Calculated properties

- amorphous SnO2, interstitial O, mean over sites: HSE06 hybrid DFT (remark: this method missed its lab check; a learned potential made the glass; only 3 of 6 sites gave a value; often inside a band) vertical transition level (+1 → 0) relative to the valence band maximum 2.93 eV, E_CBM − ε_vert(+1→0) -0.61 eV
- Ga2Al2PAs3 (Amm2), on the lattice of Ga2Al2PSb3: r2SCAN meta-GGA computed band gap 0.49 eV
- La2ReO5 (I4/m, #87), n-type carriers: HSE06 + SOC S (600 K, doping 1e+18 cm⁻³) -724 μV K⁻¹, S (600 K, doping 1e+19 cm⁻³) -526 μV K⁻¹, S (600 K, doping 1e+20 cm⁻³) -330 μV K⁻¹, S (600 K, doping 1e+21 cm⁻³) -153 μV K⁻¹
- Cs2ZnS2 (Ibam), neutral O interstitial, 30-atom cell: r2SCAN meta-GGA greatest distance moved by any host atom 0.388 Å
- GeBi2Te4 (R-3m, #166), uniaxial [1-100] strain of +1.5%, laterally clamped: GFN1-xTB (tight binding) lowest optical phonon frequency at Γ (imaginary shown as negative) -151.8 cm^-1
- AgZn2InTe4 (I-42m, #121): HSE06 with spin-orbit coupling where it matters, over all directions conduction-band effective mass 0.11 mₑ
- Nd3Ga5O12 (Ia-3d, #230): r2SCAN meta-GGA V/N 12.3 Å^3/atom
- junction between In0.4375Ga0.5625As and In0.4375Al0.4375Ga0.125As on In0.375Ga0.625As(001): HSE06 + SOC CBO (In0.4375Al0.4375Ga0.125As relative to In0.4375Ga0.5625As) 0.423 eV, VBO (In0.4375Ga0.5625As relative to In0.4375Al0.4375Ga0.125As) 0.228 eV, computed energy gap of In0.4375Ga0.5625As 0.723 eV, computed energy gap of In0.4375Al0.4375Ga0.125As 1.37 eV
- Y3Al4Ge2 (C2/m, #12): r2SCAN meta-GGA wavelength of the dip in reflectivity 420 nm, reflectance at the dip minimum 48 %
- CmAs, (001) thin film, t ≈ 12 Å, Sn replacing the outermost Cm atoms: HSE06 hybrid DFT DOS near E_F (about ±0.2 eV) 0.177 states/eV per atom, spin polarization near the Fermi level 27.66 %, maximum local spin moment 6.810 μB
- La2MgPd4Ge3 (P-4m2, #115): r2SCAN meta-GGA ρλ product along the least favorable axis 42.9 ×10⁻¹⁶ Ω m²
- Ba2ErSbO6 (Fm-3m, #225), wavelength: 420: HSE06 hybrid DFT HSE06 refractive index at 420 nm 1.96, birefringence at 420 nm from the HSE06 band structure 0.000
- Sr2HoMoO6 (P21/c, #14): r²SCAN+U RMS atomic displacement (Sr, a axis, 298 K) 0.091 Å, b-axis RMS displacement of Sr at 298 K 0.091 Å, square root of the c-axis mean-square displacement (MSD) of Sr at 298 K 0.088 Å, RMS atomic displacement (Ho, a axis, 298 K) 0.064 Å, b-axis RMS displacement of Ho at 298 K 0.061 Å, square root of the c-axis mean-square displacement (MSD) of Ho at 298 K 0.064 Å
- scheelite-type SrCrO4, Sr-site La: r²SCAN with HSE06 band edges (remark: further charges may be stable) transition level ε(+1/0) measured from the VBM 2.79 eV, transition level ε(+1/0) measured down from the CBM 1.06 eV
- Ca2MnSb2 (Cmc21, #36): r²SCAN+rVV10 conduction-band effective mass 0.44 mₑ
- PdAu3Zn (P-1, #2): r2SCAN meta-GGA Pd-4d N(E_F) per eV per Pd atom 0.28, Au-5d N(E_F) per eV per Au atom 0.087, Zn-3d N(E_F) per eV per Zn atom 0.006